Simulation summary

[r2SCAN meta-GGA] ferroelectric LiTaO3 (R3c): unit cell volume (hexagonal axes, Z = 6) = 315.3 Å³, volume per atom = 10.51 Å³
[PET-OMAD-S (machine-learned potential)] ordered Mg0.75Zn0.25O (R-3m, No. 166): unit cell volume (hexagonal axes, 24 atoms) = 227.1 Å³
[DFT (PBEsol)] ordered In0.5Al0.5P0.5As0.5 (P2221, No. 17): unit cell volume (8 atoms) = 192.2 Å³
[DFT (PBE)] LiBeP (lithium beryllium phosphide) (P4/nmm, No. 129): unit cell volume = 77.90 Å³, number of formula units Z = 2, volume per atom = 12.98 Å³
[DFT (PBE)] PtGe (platinum germanide) (P63mc, No. 186): unit cell volume (Z = 2) = 71.49 Å³, volume per atom = 17.87 Å³
[PET-MAD-S 1.6 (machine-learned potential)] InGa2AlP4 (indium gallium aluminum phosphide) (P-42m, No. 111): unit cell volume = 172.8 Å³, number of formula units Z = 1
[r2SCAN meta-GGA] Pd5Si (C2/m): unit cell volume = 349.2 Å³, number of atoms in the cell = 24
[DFT (PBE)] double perovskite TaLuSr2O6: unit cell volume = 281.6 Å³, number of formula units Z = 2, volume per atom = 14.08 Å³
[r2SCAN meta-GGA] Ti2CSn MAX phase (P63/mmc): unit cell volume (8 atoms) = 119.3 Å³
[DFT (PBE)] DyPtIn intermetallic (P-62m, No. 189): unit cell volume (9 atoms) = 197.8 Å³
[r2SCAN+D3(BJ)] P (P2/m, No. 10): unit cell volume = 79.65 Å³, number of atoms in the cell = 4
[r2SCAN+rVV10] LaThBi (I4/mmm): unit cell volume = 395.8 Å³, number of atoms in the cell = 12, volume per atom = 32.98 Å³
[DFT (PBEsol)] Zn2ScAl3O8 (zinc scandium aluminum oxide) (R-3m, No. 166): unit cell volume (hexagonal axes, 42 atoms) = 422.0 Å³, volume per atom = 10.05 Å³
[PET-OMat-S (machine-learned potential)] NbSi3C4 (P3m1, No. 156): unit cell volume = 91.75 Å³, number of atoms in the cell = 8, volume per atom = 11.47 Å³
[DFT (PBE)] orthorhombic VInO4: unit cell volume (Z = 4) = 339.4 Å³
[r2SCAN meta-GGA] SnGeTe2 (Cc, No. 9): unit cell volume = 495.0 Å³, number of formula units Z = 4
[MACE-MPA-0 (machine-learned potential)] hexagonal close-packed Ru: unit cell volume (2 atoms) = 27.73 Å³, volume per atom = 13.86 Å³
[SevenNet-0 (machine-learned potential)] NaAgRe2O8 (sodium silver rhenium oxide) (I-4, No. 82): unit cell volume = 358.1 Å³, number of atoms in the cell = 24
[DFT-LDA] PbHgSe2 (lead mercury selenide) (Cm, No. 8): unit cell volume (8 atoms) = 215.2 Å³
[r2SCAN meta-GGA] TlPaHf23Si7O64 (P1): unit cell volume (Z = 1) = 1036 Å³
[SCAN] ordered In0.75Ga0.25Sb (P-43m, No. 215): unit cell volume (8 atoms) = 265.3 Å³
[r2SCAN meta-GGA] CrP (chromium phosphide) (Cmcm, No. 63): unit cell volume = 93.13 Å³, number of atoms in the cell = 8
[r2SCAN-L] SbGaN2 (R3m) (remark: doubtful: it relaxed to a cell whose proportions differ from the given one's by over 8%): unit cell volume (hexagonal axes) = 376.5 Å³, number of formula units Z = 6
[AM05] weissbergite (TlSbS2) (P-1): unit cell volume (16 atoms) = 432.6 Å³